Calculations on fluorite-type cobalt disilicide in Fm3̄m, no. 225 with MACE-MPA-0 (machine-learned potential) yield a cell volume of 155.6 Å³, a number of formula units Z of 4 and a volume per atom of 12.97 Å³.
With Stillinger-Weber (force field), we obtain for Hg₃STe₂ in P3m1, no. 156 a cell volume V (Z = 1) of 183.1 Å³.
Calculations on magnesium oxide (MgO) in Fm3̄m, no. 225 with PET-MAD-S 1.6 (machine-learned potential) yield a conventional cell volume (8 atoms) of 74.21 Å³ and a volume per atom of 9.277 Å³.
With r2SCAN+U, we obtain for Ni₂O₅Sc₂ in Cmc2₁, no. 36 a volume of the conventional unit cell of 366.1 Å³, a number of atoms in the cell of 36 and a volume per atom of 10.17 Å³.
With TM, we obtain for Ba3SrTa2O9 in P-3m1 a unit cell volume of 233.7 Å³, a number of formula units Z of 1 and a volume per atom of 15.58 Å³.
With PBE+D3(BJ), we obtain for SSe₇Ti₄ in Pm, no. 6 a unit cell volume of 249.7 Å³ and a number of formula units Z of 1.
Calculations on hafnium diselenide (HfSe₂) in P4₂/nmc, no. 137 with SevenNet-l3i5 (machine-learned potential) yield a conventional cell volume of 143.4 Å³ and a number of formula units Z of 2.
Calculations on GeSb₄Si₂ in P2₁/m, no. 11 with PET-OMat-S (machine-learned potential) yield a volume of the conventional unit cell (Z = 2) of 464.6 Å³.
Calculations on Al₄AsIn₂N₅ in P3m1, no. 156 with PET-OMat-S (machine-learned potential) yield a unit cell volume (Z = 1) of 168.6 Å³ and a volume per atom of 14.05 Å³.
With DFT-PBE, we obtain for Ca₇N₂Tl₃ in Cmmm, no. 65 a cell volume V (Z = 2) of 601.9 Å³.
Calculations on Sc2YGaN4 in C2/m with HISS yield a unit cell volume (Z = 2) of 185.7 Å³ and a volume per atom of 11.61 Å³.
Calculations on Al₂LaPt₂Zn in P3̄m1, no. 164 with DFT-r2SCAN yield a cell volume of 114.1 Å³, a number of formula units Z of 1 and a volume per atom of 19.02 Å³.